{"formula": "zinc-blende CdTe", "sg": "F-43m", "case": "Ni on Cd's site", "xc": "r²SCAN+rVV10 with HSE06 band edges", "remark": "further charges may be stable", "spectral width of the emission at T = 300 K (h⁺ capture, initial q = -1) [eV]": 0.21}
{"formula": "InAl3P4", "sg": "P-43m", "case": "P vacancy", "xc": "HSE06", "spectral width of the emission at T = 300 K (h⁺ capture, initial q = 0) [eV]": 0.37}
{"formula": "InAl₂P₃ (indium aluminum phosphide)", "sg": "Cc", "case": "point defect Co_In", "xc": "r²SCAN with HSE06 band edges", "luminescence band width at 300 K for capture of an electron by the defect with charge 0 [eV]": 0.23}
{"formula": "maricite-type AgMgVO₄", "case": "point defect Va_V", "xc": "r²SCAN with HSE06 band edges", "remark": "further charges may be stable", "luminescence band width at 300 K for capture of an electron by the defect with charge -1 [eV]": 0.41}
{"formula": "tausonite (strontium titanate)", "case": "point defect Ni_Ti", "xc": "HSE06", "remark": "further charges may be stable; The perfect crystal gains by a distortion that a defect or a carrier set off in another calculation, so it is probably unstable at 0 K, and these numbers are for the undistorted form", "luminescence band width at 300 K for capture of an electron by the defect with charge -1 [eV]": 0.77}
{"formula": "Ca₄TiN₄ (calcium titanium nitride)", "sg": "P1̄", "case": "point defect Co_Ti", "xc": "r²SCAN with HSE06 band edges", "spectral width of the emission at T = 300 K (h⁺ capture, initial q = -1) [eV]": 0.43}
{"formula": "zinc-blende AlP", "sg": "F-43m", "case": "interstitial P", "xc": "HSE06", "spectral width of the emission at T = 300 K (h⁺ capture, initial q = 0) [eV]": 0.51}
{"formula": "scheelite-type strontium molybdate", "sg": "I4₁/a", "case": "point defect Hᵢ", "xc": "r²SCAN with HSE06 band edges", "spectral width of the emission at T = 300 K (h⁺ capture, initial q = 0) [eV]": 0.69}
{"formula": "ZnZrNb₂O₈ (zinc zirconium niobium oxide)", "sg": "P2", "case": "point defect Zr_Zn", "xc": "r²SCAN with HSE06 band edges", "remark": "further charges may be stable", "spectral width of the emission at T = 300 K (h⁺ capture, initial q = +1) [eV]": 0.64}
{"formula": "B5 O12 Tm3", "sg": "Pmna", "case": "point defect Mg_Tm, Wyckoff position 8i (0.14, -0.0, 0.31)", "xc": "r²SCAN with HSE06 band edges", "remark": "further charges may be stable", "luminescence band width at 300 K for capture of an electron by the defect with charge 0 [eV]": 0.86}
{"formula": "H1 K2 S4 Sb1 Zn1", "sg": "P1̄", "case": "point defect Br_S, Wyckoff position 2i (0.01, 0.8, 0.29)", "xc": "r²SCAN with HSE06 band edges", "spectral width of the emission at T = 300 K (h⁺ capture, initial q = 0) [eV]": 0.53}
{"formula": "ordered Sr₀.₇₅Ca₀.₂₅O", "sg": "Cmmm", "case": "point defect Vac_Sr, Wyck. 2a, frac. coords. 0 0 0", "xc": "r²SCAN with HSE06 band edges", "remark": "further charges may be stable", "luminescence band width at 300 K for capture of an electron by the defect with charge -1 [eV]": 0.53}
{"formula": "Lu2O3", "sg": "Ia-3", "case": "Zr on Lu's site, site 8a at 0 0 0", "xc": "r²SCAN with HSE06 band edges", "remark": "further charges may be stable", "spectral width of the emission at T = 300 K (h⁺ capture, initial q = 0) [eV]": 0.64}
{"formula": "As1 In1 Li4 O6", "sg": "C2", "case": "point defect Cr_Li, Wyck. 2a, frac. coords. 0 0.67 0", "xc": "r²SCAN with HSE06 band edges", "spectral width of the emission at T = 300 K (h⁺ capture, initial q = +1) [eV]": 0.74}
{"formula": "As2 Mg1 O8 Zn2", "sg": "P2₁/c", "case": "point defect Vac_Mg", "xc": "r²SCAN with HSE06 band edges", "remark": "further charges may be stable", "luminescence band width at 300 K for capture of an electron by the defect with charge -1 [eV]": 0.73}
{"formula": "Sm₂CoScO₆", "sg": "P2₁/c, no. 14", "case": "substitutional Mg impurity at the Sm site", "xc": "r²SCAN with HSE06 band edges", "remark": "further charges may be stable", "luminescence band width at 300 K for capture of an electron by the defect with charge 0 [eV]": 0.55}